Computed values

AgCNO (#63) | optB86b-vdW | volume of the conventional unit cell (Z = 4): 242.6 Å³ | volume per atom: 15.16 Å³
Sn3S2Se (C2/c) | PBEsol | cell volume: 588.8 Å³ | number of formula units Z: 4 | volume per atom: 24.53 Å³
Cd3Se2Te (#36) | Stillinger-Weber (force field) | unit cell volume: 712.1 Å³ | number of formula units Z: 4
Fe3P (I-4) | r²SCAN | volume of the unit cell (32 atoms): 364.2 Å³ | volume per atom: 11.38 Å³